At the r2SCAN+rVV10 with HSE06 band edges level, a F dopant on a Se site in monoclinic ordered SrSe0.25S0.75 (space group C2/m) (at the chemical potential limit most favorable to the defect) (remark: further charges may be stable) shows a defect formation energy E^f for a mid-gap Fermi level of -0.30 eV.

According to r2SCAN+rVV10, amorphous Sn66Ga34 oxide (remark: a learned potential made the glass) has a mean Z*_Ga of 3.09 e, a mean Z*_O of -2.04 e and a mean Z*_Sn of 4.07 e.

According to r2SCAN+rVV10, LaYSbTe (space group R3m) has a CIE L* of 62, an a* coordinate in CIELAB color space of -4, a yellowness (b*) of -5 and a C* of 7.

According to r2SCAN+U, rhombohedral AlTiV2O6 (space group R3) has a second-order elastic constant C15 of 14.7 GPa.